Ruddlesden-Popper K<sub>3</sub>Ni<sub>2</sub>F<sub>7</sub>
functional: r²SCAN
cell volume V: 335.3 Å³
number of formula units Z: 2

α-Ga<sub>2</sub>O<sub>3</sub> [R-3c]
functional: PET-OMAD-S (machine-learned potential)
cell volume V (hexagonal axes, Z = 6): 291.7 Å³

Na<sub>3</sub>Au [Fm-3m]
functional: r²SCAN
cell volume V (16 atoms): 382.5 Å³

SiO2 [Pna21]
functional: rigid-ion Morse (force field)
remark: doubtful
cell volume V: 181.5 Å³
number of atoms in the cell: 12

Ba10N5AtBr4 [R-3m]
functional: r2SCAN+rVV10
cell volume V (hexagonal axes, Z = 3): 1769 Å³

VTi3Si4 [Pmmm]
functional: GGA-PBEsol
cell volume V (8 atoms): 110.1 Å³
volume per atom: 13.76 Å³

cubic Ti<sub>3</sub>Sb
functional: r2SCAN+D3(BJ)
cell volume V: 137.6 Å³
number of formula units Z: 2

LaPtAuAl5 [Imm2]
functional: r²SCAN
cell volume V (16 atoms): 303.0 Å³

PbAs<sub>2</sub>S<sub>4</sub> [Pnma]
functional: GGA-PBE
cell volume V: 662.4 Å³
number of atoms in the cell: 28

TiNiSi<sub>4</sub> [F222]
functional: GGA-PBE
cell volume V: 321.6 Å³
number of atoms in the cell: 24

Mg<sub>2</sub>H<sub>2</sub>O<sub>3</sub> [P-3m1]
functional: vdW-DF-cx
cell volume V (7 atoms): 60.68 Å³

Mn<sub>4</sub>Fe<sub>3</sub>Al [R-3m]
functional: r²SCAN
cell volume V (hexagonal axes): 305.0 Å³
number of atoms in the cell: 24
volume per atom: 12.71 Å³

Sr<sub>2</sub>CPNIBr [Pm]
functional: MACE-MPA-0 (machine-learned potential)
cell volume V: 407.8 Å³
number of formula units Z: 2

TiScBr<sub>6</sub> [R-3]
functional: optB88-vdW
cell volume V (hexagonal axes): 655.0 Å³
number of formula units Z: 3

GdNi<sub>4</sub>Sn [F-43m]
functional: r²SCAN
cell volume V: 345.8 Å³
number of formula units Z: 4
volume per atom: 14.41 Å³

BeHgGe2P4 [I-4]
functional: HSE
cell volume V (16 atoms): 316.0 Å³

WS<sub>2</sub> [Pa-3]
functional: DFT-LDA
cell volume V: 196.8 Å³
number of atoms in the cell: 12

TiMoCo<sub>2</sub>Si<sub>2</sub> [P2<sub>1</sub>/m]
functional: PET-OMat-S (machine-learned potential)
cell volume V: 153.4 Å³
number of atoms in the cell: 12
volume per atom: 12.79 Å³

SrZnIn<sub>2</sub>Sn [I4mm]
functional: GGA-PBEsol
cell volume V (Z = 2): 259.0 Å³
volume per atom: 25.90 Å³

CdO [P6<sub>3</sub>/mmc]
functional: r2SCAN+rVV10
cell volume V (Z = 2): 60.60 Å³

HgMoNSb [P3m1]
functional: GGA-PBE
cell volume V: 117.6 Å³
number of atoms in the cell: 4

TlGd4Al3Ta2O16 [C2/c]
functional: r2SCAN+rVV10
cell volume V (Z = 4): 1241 Å³

Ca<sub>7</sub>Ag<sub>4</sub>Si<sub>4</sub> [P-43m]
functional: r²SCAN
cell volume V: 364.3 Å³
number of atoms in the cell: 15

Ba2CdO3 [Immm]
functional: r²SCAN
cell volume V (12 atoms): 218.9 Å³
volume per atom: 18.25 Å³